Calculated properties

Q: What does r2SCAN meta-GGA give for IrFeP [F4̄3m, no. 216]?
A: The real permittivity ε′ at 633 nm is -3.7 and the imaginary dielectric function ε2(633 nm) is 24.

Q: What does r2SCAN+U give for PdNiPbO₄ [Imma, no. 74]?
A: The hull distance is 57 meV/atom, the D_calc is 7.97 g/cc and the formation enthalpy with spin-orbit coupling is -0.943 eV atom⁻¹.

Q: What does HSE06+D3(BJ) give for YCuTe₂ [R3m, no. 160]?
A: The lowest zone-center optical phonon frequency (negative if imaginary) is 12.05 cm-1.

Task: estimate the r2SCAN+rVV10 result for Bi₅Te₆ [Cm, no. 8] (ISPIN = 1).
Answer: formation enthalpy -0.2 eV atom⁻¹

Task: estimate the r2SCAN meta-GGA result for Al₄Ga₃Ca [P4/mmm, no. 123].
Answer: occupation n_4s per Ga atom 1.0, gallium 4s band centre (filled states only, Fermi level at zero) -7.49 eV, occupation n_4p per Ga atom 2.6, gallium 4p band centre (filled states only, Fermi level at zero) -3.70 eV, occupation n_3p per Al atom 2.0 and aluminum 3p band centre (filled states only, Fermi level at zero) -4.36 eV

Task: estimate the r2SCAN meta-GGA result for Co₃FeTi₂ [P3̄m1, no. 164].
Answer: saturation magnetisation μ_0M_s 1.01 T and spin polarization of the density of states at the Fermi level 56 %

Q: What does r2SCAN meta-GGA give for Ga₂Rh₂Mg [P4/mbm, no. 127] (remark: metallic, and in good metals electrons carry most of the heat)?
A: The Pugh's ratio B/G is 2.69, the longitudinal sound velocity vL is 5.33 km/s, the speed of sound (transverse waves) is 2.66 km/s, the Debye-averaged speed of sound is 2.98 km/s, the TD is 360 K and the lower limit of lattice thermal conductivity is 0.97 W m-1 K-1.

Q: What does DFT (PBEsol) give for Ni₃CoPt₄Mn [Imm2, no. 44] ((001) in-plane biaxial strain of +1%)?
A: The density of states within about 0.2 eV of the Fermi energy is 1.077 states/eV per atom, the electron spin polarization in an energy window around EF is -35.03 %, the maximum spin magnetic moment on a single atom is 3.254 Bohr magnetons, the strain energy is 3.198 meV/atom and the mean biaxial stress (tension positive) is 3.928 GPa.

Q: What does r2SCAN meta-GGA give for Al₄RhNiCo₂ [R3̄m, no. 166]?
A: The C11 is 340 GPa, the C12 is 103 GPa, the C13 is 84.4 GPa, the C33 is 364 GPa, the C44 is 97.8 GPa and the C14 is -28.8 GPa.

Q: What does PBE0 give for Li on Zn's site next to Sn on Zn's site in wurtzite ZnO [P63mc] (remark: Li_Zn probably holds its hole too weakly here)?
A: The binding energy Eb for Li(Zn)¹⁻ + Sn(Zn)²⁺ -> (Li(Zn)–Sn(Zn))¹⁺ (positive if bound) is 1.11 eV.

Task: estimate the r2SCAN meta-GGA result for W₂CuBiO₈ [P1̄, no. 2].
Answer: frequency of the strongest IR mode 732 cm-1, integrated molar absorption coefficient of the strongest IR band 3262 km/mol, total infrared absorption intensity 14930 km/mol and maximum polar LO phonon wavenumber 889 cm-1

Q: What does HSE06+SOC give for CuAu-I-type Ga₂SbAs?
A: The intrinsic Seebeck coefficient at room temperature is -529 μV/K, the intrinsic Seebeck coefficient at 600 K is -281 μV/K and the intrinsic Seebeck coefficient at 900 K is -193 μV/K.